First-principles data

compound	symmetry	method	result
ZnLiP	F4̄3m	r2SCAN+D3(BJ)	calculated minimum direct energy gap 2.340 eV
Al₅Li₃	Cmmm	r2SCAN meta-GGA	V/N 16.1 Å^3/atom
Ga₃Pt₄Pd	Cmmm	DFT (PBE)	calculated density 14.98 g/cm^3; atomization energy per atom 4.79 eV/atom; N(EF) 0.31 per eV per atom
YAs₂O₄Cl	P2/c	HSE06 hybrid DFT	calculated minimum direct energy gap 4.42 eV